Calculated properties

Calculations on PdCu on InGaP2(110) with r2SCAN with HSE06 band edges (remark: this method failed its lab check) yield an electron barrier of 0.80 eV and a hole barrier of 0.93 eV.
With r2SCAN+rVV10, we obtain for Cr4Zn (I4/m) (remark: doubtful: it includes the strain energy of another functional's geometry) a formation energy of 0.36 eV/atom.
With r2SCAN+rVV10, we obtain for EuI2 (P21/c) (at 300 K) a median free path (heat carriers) of 13 nm, a median speed (heat carriers) of 1.2 km/s and a median lifetime (heat carriers) of 9.5 ps.
Calculations on Pb(NH<sub>3</sub>)<sub>2</sub>F<sub>2</sub> (C2/m) with r2SCAN+rVV10 yield a distance to the next valence band of 1.95 eV.
With r2SCAN meta-GGA, we obtain for UVSe<sub>3</sub> (Pnma) a mean Bader basin volume (U) of 20.4 Å³, a mean Bader basin volume (V) of 11.4 Å³ and a mean Bader basin volume (Se) of 27.1 Å³.
With r2SCAN meta-GGA, we obtain for SrNiZrS<sub>3</sub> (Cmcm) an interband ε2 (0.5 eV) of 4.8, an interband ε2 (0.75 eV) of 4.6, an interband ε2 (1 eV) of 4.9, an interband ε2 (1.25 eV) of 4.7, an interband ε2 (1.5 eV) of 9.0 and an interband ε2 (2 eV) of 12.
With HSE06 hybrid DFT, we obtain for RbSrMoF6 (Imma, orthorhombic) a computed least direct gap of 3.84 eV.
With HSE06 hybrid DFT, we obtain for Y3Sc3B2N8 (R3m) a volume of 10.9 Å³/atom.
With r2SCAN meta-GGA, we obtain for Y<sub>4</sub>N<sub>3</sub>S (01-18) (R-3m) a work function of 1.81 eV.
Calculations on Zr<sub>3</sub>GaC<sub>2</sub> (P6<sub>3</sub>/mmc) with r2SCAN meta-GGA yield a states at the Fermi level per eV per atom of its element (Zr 4d) of 0.36, a states at the Fermi level per eV per atom of its element (Ga 4s) of 0.025, a states at the Fermi level per eV per atom of its element (Ga 4p) of 0.22 and a states at the Fermi level per eV per atom of its element (C 2p) of 0.045.
Calculations on the complex formed by the F interstitial and a Hf-on-In substitution (F<sub>i</sub>–Hf<sub>In</sub>) in IGZO (P2/m) (ordered alloy structure) with r2SCAN meta-GGA (remark: Hf_In–F_i can rearrange into a lower defect; F_i can rearrange into a lower defect) yield a binding energy (positive if they attract) (Hf_In(+1) + F_i(-1) → Hf_In–F_i(0)) of 0.36 eV.
With r2SCAN+rVV10, we obtain for CsAgSnBr6 (P312) an electron density of states mass of 1.2 m_e, an effective density of conduction states at 300 K of 3.5e+19 per cm³, a distance to the next conduction band of 2.78 eV, a hole mass of 10 m_e, a hole density of states mass of 14 m_e and an effective density of valence states at 300 K of 1.3e+21 per cm³.
Calculations on CaMn<sub>2</sub>Bi<sub>2</sub> (P2<sub>1</sub>/m) with r2SCAN meta-GGA yield a rms displacement along one axis at 0 K (Ca) of 0.057 Å, a rms displacement along one axis at 0 K (Mn) of 0.053 Å and a rms displacement along one axis at 0 K (Bi) of 0.038 Å.
Calculations on Sr<sub>4</sub>Pt<sub>3</sub>Au (Pmm2) with r2SCAN meta-GGA yield a states at the Fermi level per eV per atom of its element (Sr 4d) of 0.24, a states at the Fermi level per eV per atom of its element (Pt 5d) of 0.093 and a states at the Fermi level per eV per atom of its element (Au 5d) of 0.023.
With r2SCAN meta-GGA, we obtain for LaPt<sub>5</sub>Ga<sub>2</sub> (Immm) a quadrupole coupling size (Ga) of 26.8 MHz and a highest NQR line (Ga) of 14.4 MHz.
With r2SCAN+rVV10, we obtain for C<sub>8</sub>H<sub>15</sub>ClFNO<sub>4</sub> (P-1) an electron density of states mass of 11 m_e, an effective density of conduction states at 300 K of 8.6e+20 per cm³, a distance to the next conduction band of 0.15 eV, a hole mass of 19 m_e, a hole density of states mass of 14 m_e and an effective density of valence states at 300 K of 1.4e+21 per cm³.
With DFT-LDA, we obtain for Hf<sub>4</sub>Mo (R-3m) a computed band gap of 0.00 eV.
With r2SCAN with HSE06 band edges, we obtain for a Cl-on-S substitution (ClS) in CdBeS<sub>2</sub> (I-42d) (under the most favorable growth conditions for the defect) (remark: further charges may be stable) a formation energy with Fermi level at valence band top (charge +1) of -1.32 eV and a formation energy with Fermi level at valence band top (charge -1) of 4.91 eV.
Calculations on Na<sub>3</sub>FeS<sub>3</sub> (P2<sub>1</sub>/c) with r2SCAN meta-GGA yield a mean on site force constant (Na) of 33 N/m, a mean on site force constant (Fe) of 196 N/m and a mean on site force constant (S) of 102 N/m.
Calculations on Ca<sub>2</sub>Ir<sub>5</sub>Si<sub>4</sub> (Fmmm) with r2SCAN meta-GGA yield a unscreened plasma energy of free electrons of 4.04 eV, a least unscreened plasma energy over polarisations of 1.99 eV, a lowest plasmon of 19.26 eV, a plasmonic quality −ε1/ε2 at 633 nm of 0.12, a sunlight absorbed by an opaque piece of 45 % and a daylight through a 10 nm film of 36 %.
With PET-MAD-S 1.6 (machine-learned potential), we obtain for RhZn (Pm-3m) a volume of 13.3 Å³/atom.
With r2SCAN and r2SCAN+rVV10, we obtain for CsSnPS4 (Pnma) (remark: has imaginary modes) an electronic permittivity of 5.27, a refractive index of 2.30, a birefringence of 0.336, a reflectance below the gap of 0.155, an electronic polarisability of 26.5 Å³ per formula unit and a highest polar longitudinal frequency of 599 cm-1.
With r2SCAN meta-GGA, we obtain for RbMgAsO4·6H2O (Pmn21) (remark: signs depend on the cell's orientation) a second-harmonic coefficient (d33) of 0.71 pm/V, a second-harmonic coefficient (d32) of -0.51 pm/V and a second-harmonic coefficient (d31) of -0.38 pm/V.
Calculations on Sn<sub>2</sub>As<sub>2</sub>Te<sub>5</sub> (P-3m1) with r2SCAN+rVV10 yield a states at Fermi level with spin-orbit coupling of 0.014 per eV per atom.
Calculations on Ti5Co4Al (P4/mmm) with EAM (force field) (remark: doubtful: it relaxed to a cell whose proportions differ from the given one's by over 8%) yield a volume of 14.8 Å³/atom.
With r2SCAN+rVV10, we obtain for antifluorite potassium selenide a rms displacement along one axis at 298 K (K) of 0.159 Å and a rms displacement along one axis at 298 K (Se) of 0.142 Å.
Calculations on Hf2PtAs (P21/m) with r2SCAN meta-GGA yield a volume of 18.8 Å³/atom.
With r2SCAN meta-GGA, we obtain for CoPt<sub>3</sub> (Pmmm) an absorption of a small sphere in water (400 to 700 nm) of 12 μm²/μm³ and an absorption of a small sphere in water (700 to 1350 nm) of 2.7 μm²/μm³.
Calculations on PtZn<sub>7</sub>Ag (Fmm2) with PET-OMat-S (machine-learned potential) yield a formation energy of -0.15 eV/atom.
With r2SCAN with HSE06 band edges, we obtain for a Cl-on-O substitution (ClO) in CaPdP<sub>2</sub>O<sub>7</sub> (Imma) (Wyckoff 16j, (x, y, z) = (0.22, 0.14, 0.44), defect E<sub>f</sub> minimized over growth conditions) a formation energy with Fermi level at valence band top (charge +1) of 2.05 eV and a formation energy with Fermi level at valence band top (charge 0) of 3.09 eV.
With rVV10, we obtain for nickel gallium sulfide (C2/m) (-3% uniaxial strain parallel to [010]) a highest zone-centre vibration of the computed cell of 410.6 cm⁻¹, a largest spin moment on one atom of 1.190 μB, an energy relative to the unstrained cell of 6.274 meV/atom and a uniaxial stress, positive in tension of -3.399 GPa.
Calculations on holes in CaZn(AsO4)(OH) (P212121) with r2SCAN with spin–orbit coupling yield a Seebeck coefficient at 300 K (doping 1e+18 per cm³) of 705 μV/K, a Seebeck coefficient at 300 K (doping 1e+19 per cm³) of 507 μV/K, a Seebeck coefficient at 300 K (doping 1e+20 per cm³) of 310 μV/K and a Seebeck coefficient at 300 K (doping 1e+21 per cm³) of 118 μV/K.